Entropy at 300 K: theory against experiment

### rock-salt ScN (Fm-3m)
| source | value | notes |
|---|---|---|
| GGA-PBE | 31.18 J/(K mol ScN) | calculated |
| GGA-PBEsol | 29.7 J/(K mol ScN) | calculated |
| DFT-LDA | 28.48 J/(K mol ScN) | calculated |
| PET-OMAD-S (machine-learned potential) | 29.6 J/(K mol ScN) | calculated |
| r2SCAN meta-GGA | 29.7 J/(K mol ScN) | calculated |
| expt. | 29.7 J/(mol K) | standard entropy, cubic, 298 K |

### α-PbF2
| source | value | notes |
|---|---|---|
| r2SCAN meta-GGA | 110.2 J/(K mol PbF2) | calculated |
| GGA-PBEsol | 111 J/(K mol PbF2) | calculated |
| PET-OMAD-S (machine-learned potential) | 112.7 J/(K mol PbF2) | calculated |
| expt. | 110.5 J/(mol K) | standard entropy, orthorhombic |
| expt. | 112.97 J/(mol K) | standard entropy, alpha, 298.15 K |

### rutile MgF2 (P42/mnm)
| source | value | notes |
|---|---|---|
| r2SCAN meta-GGA | 54.9 J/(K mol MgF2) | calculated |
| GGA-PBEsol | 57.66 J/(K mol MgF2) | calculated |
| expt. | 13.68 cal/(mol K) | standard entropy, single crystal, 298.15 K, adiabatic calorimetry |
| expt. | 57.2 J/(mol K) | standard entropy, rutile, 298 K |
| expt. | 57 J/(mol K) | standard entropy, 298 K |
| expt. | 57.26 J/(mol K) | standard entropy, 298 K |

### scheelite-type BaWO4 (I41/a)
| source | value | notes |
|---|---|---|
| PET-OMAD-S (machine-learned potential) | 158.1 J/(K mol BaWO4) | calculated |
| GGA-PBEsol | 156.1 J/(K mol BaWO4) | calculated |
| r2SCAN meta-GGA | 153.8 J/(K mol BaWO4) | calculated |
| expt. | 154.1 J/(mol K) | standard entropy, 298 K |
| expt. | 152 J/(mol K) | standard entropy, tetragonal |